Calculated properties

Formula	Space group	Method	Result
Sm3TaO7	Cmcm	r2SCAN	shortest Ta–O bond length 1.98 Å; shortest Sm–O bond length 2.26 Å
Na2PbNiO4	P2/m	r²SCAN+U	shortest Ni–O bond length 2.12 Å; shortest Pb–O bond length 2.13 Å; shortest Na–O bond length 2.38 Å
trigonal KNaPaCl6	P-31c	r²SCAN+rVV10	shortest Pa–Cl bond length 2.65 Å; shortest Na–Cl bond length 2.78 Å; shortest K–Cl bond length 3.09 Å
monoclinic Zn3PAt3	Pm	r²SCAN+rVV10	shortest Zn–P bond length 2.29 Å; shortest Zn–At bond length 2.69 Å
FeMoO4	P2/c	r²SCAN+U	shortest Mo–O bond length 1.78 Å; shortest Fe–O bond length 2.04 Å
tetragonal Sn4As3P	P4/mmm	r2SCAN	shortest Sn–P bond length 2.78 Å; shortest Sn–As bond length 2.84 Å
antifluorite Rb2Se	Fm-3m	r²SCAN+rVV10	shortest Rb–Se bond length 3.46 Å
K2NpZr2S6	C2/m	r²SCAN+rVV10	shortest Zr–S bond length 2.60 Å; shortest Np–S bond length 2.76 Å; shortest K–S bond length 3.10 Å
Zr2SnGeTe2	P-4m2	r2SCAN	shortest Sn–Ge bond length 2.82 Å; shortest Zr–Sn bond length 3.00 Å; shortest Zr–Te bond length 3.02 Å
triclinic SrFe2IrO6(O2)	P-1	r²SCAN+U	shortest O–O distance 1.47 Å; shortest Fe–O bond length 1.91 Å; shortest Ir–O bond length 1.91 Å; shortest Sr–O bond length 2.47 Å
orthorhombic RaAg4S3	Cmcm	r2SCAN	shortest Ag–S bond length 2.49 Å; shortest Ra–S bond length 3.32 Å
trigonal Rb3Li2UCl9	P-3m1	r²SCAN+U	shortest Li–Cl bond length 2.35 Å; shortest U–Cl bond length 2.62 Å; shortest Rb–Cl bond length 3.35 Å
orthorhombic InNbB2O6	Pmn2_1	r2SCAN	shortest B–O bond length 1.35 Å; shortest Nb–O bond length 1.79 Å; shortest In–O bond length 2.65 Å
monoclinic K2PbBr6	P2_1/c	r²SCAN+rVV10	shortest Pb–Br bond length 2.71 Å; shortest K–Br bond length 3.29 Å
triclinic SmB6O8[B(OH)3](OH)5	P-1	r²SCAN+rVV10	shortest H–O bond length 0.97 Å; shortest B–O bond length 1.35 Å; shortest Sm–O bond length 2.39 Å
ScNiIrAl	F-43m	r2SCAN	shortest Ni–Al bond length 2.65 Å; shortest Sc–Ir bond length 2.65 Å; shortest Sc–Ni bond length 2.65 Å
YMgCu	Pnma	r2SCAN	shortest Mg–Cu bond length 2.83 Å; shortest Y–Cu bond length 2.88 Å
Ba2(BO3)Br	P-3m1	r2SCAN	shortest B–O bond length 1.39 Å; shortest Ba–O bond length 2.58 Å; shortest Ba–Br bond length 3.34 Å
orthorhombic Y2GaS	Cmcm	r2SCAN	shortest Ga–Ga distance 2.61 Å; shortest Y–S bond length 2.71 Å
cubic La2S3	Ia-3	r²SCAN+rVV10	shortest La–S bond length 2.87 Å
CrSnS2	P21/m	r²SCAN+rVV10	shortest Cr–S bond length 2.37 Å; shortest Sn–S bond length 2.72 Å
CaMg30CoO32	P4/mmm	r²SCAN+U	shortest Mg–O bond length 2.01 Å; shortest Co–O bond length 2.02 Å; shortest Ca–O bond length 2.21 Å
tetragonal LaVO4	I4_1/a	r2SCAN	shortest V–O bond length 1.72 Å; shortest La–O bond length 2.52 Å
CrCo2Ni	R-3m	r2SCAN	shortest Co–Co distance 2.43 Å; shortest Cr–Co bond length 2.49 Å; shortest Co–Ni bond length 2.51 Å; shortest Cr–Ni bond length 2.51 Å